Calculated properties

Calculations on Co on Ge's site in MgGeAs2 (I-42d) with the study of a defect (r²SCAN, against HSE06's band edges) yield a defect formation energy E_f (EF at midgap, most favorable chemical potentials) of 2.28 eV.

With the study of a defect (r²SCAN+rVV10, against HSE06's band edges), we obtain for an Al interstitial (Alᵢ) in tetragonal In₂SnS (I4̄2d) a defect formation energy E_f (EF at midgap, most favorable chemical potentials) of 1.79 eV and an interstitial formation energy at mid-gap (elemental reference) of 0.68 eV.

Calculations on a Cl interstitial (Clᵢ) in tetragonal MgBeSn₂P₄ (I4̄) with the study of a defect (r²SCAN, against HSE06's band edges) yield a defect formation energy E_f (EF at midgap, most favorable chemical potentials) of 3.77 eV and an interstitial formation energy at mid-gap (elemental reference) of 1.18 eV.

With the study of a defect (r²SCAN+rVV10, against HSE06's band edges), we obtain for a Co interstitial (Coᵢ) in tetragonal Ag₃InGa₂Se₆ (I4̄) a defect formation energy E_f (EF at midgap, most favorable chemical potentials) of 1.47 eV and an interstitial formation energy at mid-gap (elemental reference) of 1.44 eV.